DFT results

formula, symmetry, system, functional, result
Ca12Ti11Ge(BO3)24, P-1, -, DFT-r2SCAN, volume 10.4 Å³/atom
Ni₅Pt₆Sb (nickel platinum antimonide), "Immm, no. 71", -, DFT-r2SCAN, field gradient Vzz (Sb) 4.33 ×10²¹ V/m²; quadrupole coupling size (Sb) 56.9 MHz; highest NQR line (Sb) 17.0 MHz
Li₈TaNb₇O₂₄ (lithium tantalum niobium oxide), "R3, no. 146", electrons, r2SCAN + SOC, Seebeck coefficient at 900 K (doping 1e+18 per cm³) -841 μV/K; Seebeck coefficient at 900 K (doping 1e+19 per cm³) -643 μV/K; Seebeck coefficient at 900 K (doping 1e+20 per cm³) -444 μV/K; Seebeck coefficient at 900 K (doping 1e+21 per cm³) -246 μV/K
RbGaPaCl6, P-31c, -, r2SCAN+rVV10, field gradient Vzz (Rb) 2.24 ×10²¹ V/m²; field gradient's asymmetry (Rb) 0.00; quadrupole coupling size (Rb) 7.24 MHz; highest NQR line (Rb) 3.62 MHz; field gradient Vzz (Ga) 1.44 ×10²¹ V/m²; field gradient's asymmetry (Ga) 0.00
Al₂Ga₄SbPAs₄, "Cm, no. 8", -, r2SCAN+rVV10, calculated smallest direct gap 1.100 eV
Ti₄ZnC₂S, "P6̄m2, no. 187", -, DFT-r2SCAN, shear modulus 92.4 GPa; Young's modulus 230 GPa; Poisson ratio 0.24; density 4.95 g/cm³; hydrostatic bulk modulus 149 GPa
HfZnPN, "R3̄m, no. 166", -, DFT-r2SCAN, quadrupole coupling size (N) 0.646 MHz; highest NQR line (N) 0.484 MHz
BaCuN (barium copper nitride), "C2/c, no. 15", "(1 0 0)-oriented surface, Cu-terminated, with Ba beneath", DFT-r2SCAN, work function 3.46 eV
Pt₂CoGe (platinum cobalt germanide), "Fmmm, no. 69", -, r2SCAN + SOC, "orbital moments (spins along b, Co) 0.038 μB; orbital moments (spins along a, Ge) 0.001 μB"
MnNi2ZnN, P4/mmm, -, DFT-r2SCAN, shear modulus 75.5 GPa; Young's modulus 199 GPa; Poisson ratio 0.32; density 7.63 g/cm³; hydrostatic bulk modulus 182 GPa; universal anisotropy index 0.62
Mg₂Sc₂O₅ (magnesium scandium oxide), "P6₃/mmc, no. 194", -, HSE06+BSE, binding energy of the lowest direct exciton 0.781 eV; refractive index at 589 nm with excitons 1.911
Sr3Ge3Si, C2/m, -, DFT-r2SCAN, interband ε2 (0.5 eV) 18; interband ε2 (0.75 eV) 22; interband ε2 (1 eV) 19; interband ε2 (1.25 eV) 17; interband ε2 (1.5 eV) 14; interband ε2 (2 eV) 13
Co-Ni-Ir-In compound CoNiIr₃In₂, "P1, no. 1", -, DFT-r2SCAN, volume 16.4 Å³/atom
BiNbO₄ (bismuth niobium oxide), "P1̄, no. 2", -, DFT-r2SCAN, mean electron mass 1.70 m_e
Mo3Te4, R-3, -, "r2SCAN, intrinsic part, bands filled at 300 K", spin Hall conductivity in r2SCAN with the spin along its own flow 109 ħ/e S/cm; spin Hall conductivity in r2SCAN -215 ħ/e S/cm
Cu2Al3, P-3m1, "Ag substituting for Al (11-fold site), 1 in 18", DFT-PBEsol, density of states within about 0.4 eV of the Fermi level 0.255 states/eV per atom